Hf2Si2Te3S4 in P-1, #2 / r2SCAN+rVV10 / net moment: 0.00 μB per formula unit
PmCd2F7 in P-1, #2 / r2SCAN+rVV10 (remark: 4f moments left out) / net moment: 0.00 μB per formula unit
Y3U2Ru4 in C2/m / DFT-r2SCAN / net moment: 0.00 μB per formula unit
NdP5 in P2_1/m, #11 / DFT-r2SCAN (remark: 4f moments left out) / net moment: 0.00 μB per formula unit